When tetragonal Sc4RuRh3 (space group I4/mmm) is calculated with r²SCAN, the mean imaginary part of the interband dielectric function from 800 to 2500 nm is 44.
We ran r²SCAN on La2Ir4GaP3 (space group P-4m2) and found that its mean imaginary part of the interband dielectric function from 800 to 2500 nm is 23.
We ran r²SCAN on tetragonal YNi2IrB (space group P4/mmm) and found that its mean imaginary part of the interband dielectric function from 800 to 2500 nm is 25.
When cubic Ru2ZnSi (space group Fm-3m) is calculated with r²SCAN, the mean imaginary part of the interband dielectric function from 800 to 2500 nm is 21.
We ran r²SCAN on tetragonal Y2Pt9Sn (space group P4/mmm) and found that its mean imaginary part of the interband dielectric function from 800 to 2500 nm is 33.
When hexagonal Ni2Al5 (space group P6_3/mmc) is calculated with r²SCAN, the mean imaginary part of the interband dielectric function from 800 to 2500 nm is 46.
When hexagonal Ni3Cu (space group P-6m2) is calculated with r²SCAN, the mean imaginary part of the interband dielectric function from 800 to 2500 nm is 42.
We ran r2SCAN+rVV10 on monoclinic La6Ge2Se3S (space group C2/m) and found that its mean imaginary part of the interband dielectric function from 800 to 2500 nm is 5.2.
When tetragonal Gd2RuOsP2O2 (space group P-4m2) is calculated with r²SCAN, the mean imaginary part of the interband dielectric function from 800 to 2500 nm is 3.3.
When tetragonal YScZn2 (space group P4/mmm) is calculated with r²SCAN, the mean imaginary part of the interband dielectric function from 800 to 2500 nm is 18.
We ran r²SCAN on MgZr2Nb (space group P4/mmm) and found that its mean imaginary part of the interband dielectric function from 800 to 2500 nm is 37.
When trigonal LaCeCu2Ge2 (space group P-3m1) is calculated with r²SCAN, the mean imaginary part of the interband dielectric function from 800 to 2500 nm is 23.
When Hf3TiAs2P2 (space group P3m1) is calculated with r²SCAN, the mean imaginary part of the interband dielectric function from 800 to 2500 nm is 35.
When hexagonal IrAl6Si2 (space group P-62m) is calculated with r²SCAN, the mean imaginary part of the interband dielectric function from 800 to 2500 nm is 30.
We ran r²SCAN on Ag2Au9Sb (space group P4/mmm) and found that its mean imaginary part of the interband dielectric function from 800 to 2500 nm is 53.
We ran r²SCAN on tetragonal Au2NiAl (space group P4mm) and found that its mean imaginary part of the interband dielectric function from 800 to 2500 nm is 38.
When HfPt12In3 (space group P4/mmm) is calculated with r²SCAN, the mean imaginary part of the interband dielectric function from 800 to 2500 nm is 32.
We ran r²SCAN on tetragonal Y2Ni3GaGe4 (space group P-4m2) and found that its mean imaginary part of the interband dielectric function from 800 to 2500 nm is 24.
We ran r²SCAN on tetragonal MgRh4Si6 (space group I-42m) and found that its mean imaginary part of the interband dielectric function from 800 to 2500 nm is 18.
We ran r2SCAN+rVV10 on tetragonal LaBi2Sb (space group P4/mmm) and found that its mean imaginary part of the interband dielectric function from 800 to 2500 nm is 38.
When orthorhombic Au3Ga (space group Cmcm) is calculated with r²SCAN, the mean imaginary part of the interband dielectric function from 800 to 2500 nm is 52.
When tetragonal Y2MnAgC (space group P4/mmm) is calculated with r²SCAN, the mean imaginary part of the interband dielectric function from 800 to 2500 nm is 23.
When tetragonal LaBiS (space group I4/mmm) is calculated with r2SCAN+rVV10, the mean imaginary part of the interband dielectric function from 800 to 2500 nm is 5.3.
We ran r2SCAN+rVV10 on Y8Ga3Te4S (space group R-3m) and found that its mean imaginary part of the interband dielectric function from 800 to 2500 nm is 22.